{"formula": "NiPd2Te2", "sg": "No. 72", "xc": "anisotropic Eliashberg theory in r2SCAN", "superconducting temperature by anisotropic Eliashberg theory in r2SCAN [K]": 0.2}